Computed values

FeSi-type chromium monosilicide, chromium–silicon anti-site defect pair, charge: 0
functional: r²SCAN
energy required to interchange two atoms on nearby lattice sites: 1.49 eV